First-principles data

FeNiSi₂ in P2₁, #4
functional: PET-OMat-S (machine-learned potential)
unit cell volume: 88.33 Å³
number of atoms in the cell: 8

Br₈KPuSr₂ in P2/m, #10
functional: r2SCAN+rVV10
unit cell volume (Z = 1): 443.6 Å³
volume per atom: 36.97 Å³

BiFeLaO₆Sc in R3, #146
functional: GGA-PBEsol
remark: not the ground state
unit cell volume (hexagonal axes): 382.7 Å³
number of formula units Z: 3
volume per atom: 12.76 Å³

Zr2In2N in R-3m
functional: PET-MAD-S 1.6 (machine-learned potential)
unit cell volume (hexagonal axes): 288.3 Å³
number of atoms in the cell: 15

Cu₄Ni₃Rh in I4/mmm, #139
functional: MACE-MPA-0 (machine-learned potential)
unit cell volume (Z = 2): 191.3 Å³
volume per atom: 11.96 Å³

TaPtSi in Pnma
functional: r²SCAN
unit cell volume: 181.0 Å³
number of formula units Z: 4
volume per atom: 15.08 Å³

ordered Sr₁.₅Ca₀.₅Cu in P4/mmm, #123
functional: WC
unit cell volume: 188.7 Å³
number of atoms in the cell: 6
volume per atom: 31.44 Å³

MgSm₂Y in P4mm, #99
functional: PET-OMat-S (machine-learned potential)
unit cell volume: 123.1 Å³
number of formula units Z: 1
volume per atom: 30.77 Å³

tetrataenite (FeNi)
functional: RPBE
unit cell volume (2 atoms): 23.48 Å³
volume per atom: 11.74 Å³

Ba₃NpO₉Sc₂ in P3̄m1, #164
functional: r²SCAN
unit cell volume (Z = 1): 222.4 Å³
volume per atom: 14.83 Å³

ordered Cd₀.₆Zn₀.₄Se₀.₆Te₀.₄ in Cm, #8
functional: Stillinger-Weber (force field)
unit cell volume: 558.2 Å³
number of atoms in the cell: 20

ordered Zr₀.₅Ti₁.₅Ni₂InSb in C2, #5
functional: PET-OMat-S (machine-learned potential)
unit cell volume (24 atoms): 431.9 Å³
volume per atom: 17.99 Å³